| compound | space group | theory | energy above the hull (EAH) [meV/atom] | cohesive energy (E<sub>coh</sub>) [eV per atom] | total DOS at the Fermi energy [per eV per atom] | band-structure Sommerfeld coefficient γ<sub>band</sub> [mJ/(mol K²)] | density [g/cc] |
|---|---|---|---|---|---|---|---|
| monoclinic Sr<sub>8</sub>Ag<sub>2</sub>Ga | No. 8 | r2SCAN | 79 | 2.21 | 0.69 | 17.7 | 3.48 |
| orthorhombic YAgAs<sub>2</sub> | No. 62 | r2SCAN | 44 | 4.05 | 0.12 | 1.12 | 6.97 |